Computed values

formula & space group & theory & remark & result \\
\hline
trigonal Zn$_2$SSe & P3m1 & SevenNet-0 (machine-learned potential) & - & unit cell volume 87.67 Å³; number of formula units Z 1; volume per atom 21.92 Å³ \\
MgV2O4 & I41/amd & DFT (r2SCAN) & - & conventional cell volume (Z = 4) 295.7 Å³ \\
orthorhombic C$_3$Si$_2$ & Imma & SevenNet-0 (machine-learned potential) & doubtful: it relaxed to a cell whose proportions differ from the given one's by over 8% & cell volume (20 atoms) 183.3 Å³ \\
epsilon-InSe & - & DFT (LDA) & - & unit cell volume (8 atoms) 225.8 Å³ \\